With DFT (r2SCAN), we obtain for La2C2O (space group C2/c) an interband part of Im ε(ω) at a photon energy of 3 eV of 2.4 and an interband part of Im ε(ω) at a photon energy of 5 eV of 4.0. With r2SCAN+D3(BJ), we obtain for CaMgVI6 (space group P312) ((0001) plane strained biaxially by +2%, remaining dimensions unchanged) a lowest zone-centre optic mode frequency (negative when imaginary) of 45.55 cm⁻¹. With r2SCAN+U+rVV10 shifted to the HSE06 gap, we obtain for YCrF6 (space group C2/m) a RI (long-wavelength limit) of 1.54, a high-frequency dielectric constant of 2.38, an index of refraction n for 589 nm light of 1.55, a long-wavelength Δn of 0.077, a Δn at 589 nm of 0.079 and a ν_d of 75. With r2SCAN+D3(BJ), we obtain for ScSbSe3 (space group P21/m) a harmonic mean of the directional hole effective masses of 0.579 m_e. Calculations on ZrMnAs (space group Pnma) with DFT (r2SCAN) yield a Zr 4d orbital occupancy per atom of 3.3, an E_F-referenced center of mass of the occupied Zr 4d partial DOS of -2.60 eV, a Mn 3d orbital occupancy per atom of 5.7, an E_F-referenced center of mass of the occupied Mn 3d partial DOS of -2.56 eV, an As 4s orbital occupancy per atom of 1.5 and an E_F-referenced center of mass of the occupied As 4s partial DOS of -12.46 eV. Calculations on C18H48Ge5 (space group R3) with r2SCAN+rVV10 yield a calculated E_g (direct) of 4.95 eV. With DFT (r2SCAN), we obtain for the ScPdGe(10-11) surface (space group P-62m) a surface energy of 1.58 J/m². Calculations on MgHfRh4Zn2 (space group P4/mmm) (P4/mmm order with 33% unlike pairs) with MACE-MPA-0 (machine-learned potential) yield a ΔE relative to the P4/mmm ordered structure (100% unlike pairs) of -4.344 meV/atom.